Computed values

When the (0001) surface of CaSn2N2 in R-3m (ending in Sn over N, from the bulk band edges) is calculated with r2SCAN+rVV10, the surface IP is 5.47 eV.

When VTaO4(001) in P21/c (d_slab = 10.0 Å) is calculated with r²SCAN, the surface IP is 4.87 eV.

When Ag2GaBSe4(101) in I-4 (terminated by Se over Ga, from the bulk band edges) is calculated with HSE, the surface IP is 5.98 eV.

We ran r²SCAN on the (010) surface of NaCaMgAlS4 in Pc and found that its surface IP is 5.75 eV.

We ran r2SCAN+D3(BJ)-ATM on the (11-20) surface of RbCaCO3F in P-6m2 (12.8 Å film) and found that its surface IP is 5.82 eV.

We ran HSE on Ca2HfSnN4(31-1) in P2/m (terminated by N (out of Ca2HfSnN4) over Ca2HfSnN3 (out of Ca2HfSnN4) and Ca2HfSnN4, from the bulk band edges) and found that its surface IP is 4.35 eV.

We ran r²SCAN on the (21-30) surface of GdInO3 in P63cm (ending in half a plane of O over 0.5 In (out of GdInO), half a plane of O, GdIn0.5O2 (out of GdInO3) and GdInO3, from the bulk band edges) and found that its surface IP is 5.75 eV.

When Rb2RuO4(001) in Pnma (terminated by Rb over 2 O, from the bulk band edges) is calculated with HSE, the surface IP is 4.52 eV.

When a (010)-oriented surface of lammerite (Cu3(AsO4)2) in P21/c (terminated by 2 O over Cu, from the bulk band edges) is calculated with r²SCAN, the surface IP is 6.87 eV.

We ran HSE on the (001) surface of ScGaO3 in C2/c (7.9 Å film) and found that its surface IP is 7.25 eV.

We ran HSE on SrCu2GeS4(10-10) in P3221 (terminated by S over Ge, from the bulk band edges) and found that its surface IP is 5.51 eV.

We ran HSE on the (100) surface of α-MoO3 in Pnma (ending in O over Mo, from the bulk band edges) and found that its surface IP is 9.58 eV. In the lab, MoO3 (Pnma) shows a surface ionisation energy of 9.5 eV.

When a two-dimensional structure of ZrTi2SnSe8 in P2/m (2 ML) is calculated with HSE06+D3(BJ), the surface IP is 6.08 eV.

When Ba4PdO6(11-20) in R-3c is calculated with r²SCAN, the surface IP is 2.98 eV.

We ran r2SCAN+rVV10 on BeSiAsP(010) in Cc and found that its surface IP is 5.63 eV.

When Cs2HgZn2GeTe6(001) in C2/c is calculated with r²SCAN, the surface IP is 4.17 eV.

When ordered CuIn0.5Al0.5Te2(101) in I-4 (terminated by Cu over Te, from the bulk band edges) is calculated with HSE, the surface IP is 5.30 eV.

We ran r²SCAN on a two-dimensional structure of GaCl3 and found that its IP is 8.31 eV.

We ran HSE on the (100) surface of Al2MoO6 in P42/mnm (6.7 Å film) and found that its surface IP is 8.26 eV.

When the (101) surface of Bi2In4S9 in P21/m (ending in Bi over S, from the bulk band edges) is calculated with HSE, the surface IP is 5.66 eV.

We ran HSE on the (010) surface of AgHgAsS3 in Cc (ending in S over Hg, from the bulk band edges) and found that its surface IP is 6.51 eV.

When cubic BaCl2(110) in Fm-3m (terminated by BaCl2 over BaCl2, from the bulk band edges) is calculated with HSE, the surface IP is 7.51 eV.

When ZnInGaO4(001) in Cmcm (terminated by a half layer of InO2 over ZnGaO2, from the bulk band edges) is calculated with r²SCAN, the surface IP is 6.08 eV.

We ran HSE on ilmenite-type ZnTiO3(10-14) in R-3 (terminated by O over 2 O, from the bulk band edges) and found that its surface IP is 8.35 eV.

When the (11-26) surface of MgTiN2 in R-3m (ending in N over MgTi, from the bulk band edges) is calculated with HSE, the surface IP is 4.98 eV.

We ran r2SCAN+rVV10 on ScSiS3(0001) in P-31m and found that its surface IP is 6.51 eV.

We ran HSE on BaFe2Se3(100) in Pm (terminated by Se over Ba, from the bulk band edges) and found that its surface IP is 5.61 eV.

When CuScS2(10-12) in P3m1 (terminated by S over Cu, from the bulk band edges) is calculated with r²SCAN, the surface IP is 4.99 eV.

We ran r2SCAN+rVV10 on Ca3In2As4(110) in Pnnm (terminated by As over In, Ca and As, from the bulk band edges) and found that its surface IP is 4.51 eV.

We ran r²SCAN on a two-dimensional structure of SiP and found that its IP is 6.16 eV.

When a (100)-oriented surface of krauskopfite (BaSi2O4(OH)2·2H2O) (terminated by H (out of OH) over a half layer of O2H2, H, O (out of OH) and O, from the bulk band edges) is calculated with r²SCAN, the surface IP is 6.39 eV.

We ran r2SCAN+rVV10 on Au3TaTe4(110) in P-43m (terminated by a half layer of Au2Te2 over AuTaTe2, from the bulk band edges) and found that its surface IP is 4.52 eV.